DFT results

Compound & Space group & Theory & Result \\
\hline
magnesium titanium trioxide & #140 & DFT-LDA & unit-cell volume (Z = 4) 201.8 Å³ \\
Sb$_{4}$Se$_{3}$ & #166 & optPBE-vdW & unit-cell volume (hexagonal axes) 625.3 Å³; number of atoms in the cell 21 \\
SrCu$_{2}$SiTe$_{4}$ & #23 & DFT (PBEsol) & unit-cell volume (16 atoms) 441.0 Å³; volume per atom 27.56 Å³ \\
La$_{2}$TiIr$_{3}$P$_{4}$ & #115 & r2SCAN meta-GGA & unit-cell volume (Z = 1) 175.4 Å³ \\
NbRhSe$_{4}$ & #31 & r²SCAN+rVV10 & unit-cell volume (Z = 4) 521.8 Å³; volume per atom 21.74 Å³ \\
Hf$_{6}$Fe$_{5}$Co & #71 & DFT (PBEsol) & unit-cell volume 358.1 Å³; number of formula units Z 2 \\
MgPb$_{2}$S$_{3}$ & #71 & r2SCAN meta-GGA & unit-cell volume (12 atoms) 284.8 Å³; volume per atom 23.73 Å³ \\
ZrAgGe$_{2}$ & #129 & DFT-LDA & unit-cell volume 136.5 Å³; number of formula units Z 2 \\